Calculated properties

(NH₄)₂Zn(H₂P₂O₇)₂·2H₂O (P-1, no. 2)
functional: r²SCAN+rVV10
incompressibility: 25 GPa

C10H14N2O2S (P-1)
functional: r²SCAN+rVV10
incompressibility: 11 GPa

CeTh3O8 (C2/m)
functional: r2SCAN meta-GGA
incompressibility: 197 GPa

GdNi4Cd (F-43m)
functional: r2SCAN meta-GGA
incompressibility: 142 GPa